Calculated properties

* PtAg3Cl8 (space group C222): r2SCAN+rVV10 unit cell volume (24 atoms) 575.3 Å³
* CoCrYSi2 (space group P4/nmm): r2SCAN unit cell volume (10 atoms) 156.0 Å³, volume per atom 15.60 Å³
* Fe3Ta (space group Pm-3m): LDA unit cell volume (Z = 1) 46.10 Å³
* CdTi4(AsO4)6 (space group P-1): r2SCAN unit cell volume 956.9 Å³, number of atoms in the cell 70, volume per atom 13.67 Å³
* Ru4Nb4CN3 (space group I4mm): PBEsol unit cell volume (24 atoms) 283.8 Å³
* Mo2LaSi2N (space group I4/mmm): PBEsol unit cell volume 198.9 Å³, number of atoms in the cell 12
* SnAu2Sb (space group R-3m): rMS-RPBEl unit cell volume (hexagonal axes) 273.6 Å³, number of atoms in the cell 12, volume per atom 22.80 Å³
* Al3TiRh12 (space group Fmm2): r2SCAN unit cell volume (Z = 4) 884.4 Å³, volume per atom 13.82 Å³
* MgB2O4 (space group P21/c): PBE0 unit cell volume 131.0 Å³, number of atoms in the cell 14
* Sn2SrPbO6 (space group P4/mmm): MACE-MPA-0 (machine-learned potential) unit cell volume (10 atoms) 138.9 Å³
* SnTl2FCl5 (space group I4mm): PBEsol unit cell volume 462.9 Å³, number of atoms in the cell 18, volume per atom 25.72 Å³
* Al3Cd5 (space group Amm2): PBEsol unit cell volume (Z = 2) 319.3 Å³
* Pd7Ta (space group C2/m): r2SCAN unit cell volume (Z = 2) 241.1 Å³
* AuLi3S2 (space group Ibam): HSE06 unit cell volume 410.6 Å³, number of formula units Z 4, volume per atom 17.11 Å³
* TiPdBa2O6 (space group Fm-3m): r2SCAN unit cell volume (Z = 4) 512.8 Å³
* bromargyrite (silver(I) bromide): r2SCAN+rVV10 unit cell volume (Z = 4) 188.6 Å³